Simulation summary

Crystal; Theory; Remark; Result
interface of GaAs₁₋ₓSbₓ (x = 0.5625) with AlAs₁₋ₓSbₓ (x = 0.3125), (001) orientation, at the in-plane lattice constant of InP; HSE06 + SOC; -; "CBO (AlAs₀.₆₈₇₅Sb₀.₃₁₂₅ relative to GaAs₀.₄₃₇₅Sb₀.₅₆₂₅) 0.235 eV; VBO (GaAs₀.₄₃₇₅Sb₀.₅₆₂₅ relative to AlAs₀.₆₈₇₅Sb₀.₃₁₂₅) 0.595 eV; theoretical Eg(GaAs₀.₄₃₇₅Sb₀.₅₆₂₅) 0.693 eV; theoretical Eg(AlAs₀.₆₈₇₅Sb₀.₃₁₂₅) 1.523 eV"
interface of AlₓGa₁₋ₓP (x = 0.1875) with ZnₓMg₁₋ₓS (x = 0.875), (110) orientation, at the in-plane lattice constant of Al₀.₁₈₇₅Ga₀.₈₁₂₅P; HSE06 + SOC; this method failed a lab check: barrier for electrons; CBO (Zn₀.₈₇₅Mg₀.₁₂₅S relative to Al₀.₁₈₇₅Ga₀.₈₁₂₅P) -0.006 eV